Computed values

| Crystal | Space group | System | Functional | Result |
|---|---|---|---|---|
| BiBr3 | C2/m | - | r2SCAN+rVV10 | distance between the nearest bismuth and bromine atoms 2.87 Å |
| orthorhombic ordered Sr0.5Ca0.5Ga0.5Al0.5 | Amm2, no. 38 | - | DFT-r2SCAN | electric field gradient Vzz at Sr -1.30 ×10²¹ V/m²; (Vxx − Vyy)/Vzz at the Sr site 0.98; size of the Sr NMR quadrupolar coupling CQ 9.56 MHz; highest-frequency Sr NQR line 1.46 MHz; electric field gradient Vzz at Ca 0.30 ×10²¹ V/m²; (Vxx − Vyy)/Vzz at the Ca site 0.56 |
| rhombohedral Ba2RuPdGa6 | R-3m, no. 166 | - | DFT-r2SCAN | (Vxx − Vyy)/Vzz at the Pd site 0.00; size of the Pd NMR quadrupolar coupling CQ 61.3 MHz; highest-frequency Pd NQR line 18.4 MHz; electric field gradient Vzz at Ga -10.7 ×10²¹ V/m²; (Vxx − Vyy)/Vzz at the Ga site 0.33; size of the Ga NMR quadrupolar coupling CQ 44.2 MHz |
| hexagonal Th5Sn4 | P63/mcm, no. 193 | - | DFT-r2SCAN | ε′(633 nm) 1.1; imaginary permittivity ε″ at 633 nm 23 |
| orthorhombic ordered BaZr0.5Ti0.5O3 | Cmcm, no. 63 | 2 + 2 superlattice | PET-OMat-S (machine-learned potential) | atomic volume 14 Å3/atom |
| trigonal LaPdSbO6 | P312, no. 149 | conduction-band electrons | r2SCAN + spin-orbit coupling | maximum PF/τ at 300 K 14 ×10¹⁰ W/(m K² s); maximum PF/τ at 600 K 26 ×10¹⁰ W/(m K² s); maximum PF/τ at 900 K 28 ×10¹⁰ W/(m K² s) |
| Au8AlSn2 | C2/m | - | DFT-r2SCAN | atomic volume 20 Å3/atom |
| trigonal BaOsFeO6 (11-20) | P312, no. 149 | 10.2 Å film | DFT-r2SCAN | maximum local spin moment 3.800 Bohr magnetons |
| rhombohedral ordered CdSe0.2Te0.8 | R3m, no. 160 | - | DFT-r2SCAN | heat of formation -0.6 eV atom⁻¹ |
| chalcopyrite CuGaS2 | - | - | GW (G0W0 from r2SCAN) | quasiparticle weight at the valence band maximum 0.72; quasi-particle pole strength at the conduction band bottom 0.79 |
| zinc-blende GaN | F-43m, no. 216 | - | DFT-r2SCAN | largest longitudinal piezoelectric stress constant 0.41 C/m2; effective d33 along the optimum direction 1.3 pC/N; highest piezoelectric d constant for shear deformation 2.2 pC/N; magnitude of the hydrostatic piezoelectric coefficient dh 0.0 pC/N; maximum longitudinal piezoelectric voltage coefficient g33* 14.4 mV m/N; maximum piezoelectric coupling k² for the thickness mode 0.5 % |
| trigonal Sb5Te4 | P-3m1, no. 164 | - | DFT-r2SCAN | root-mean-square band velocity at EF 6.73 10⁵ m/s; plasma energy along the a direction 4.41 eV; ħω_p,b 4.41 eV; ωp (E ∥ c) 3.07 eV |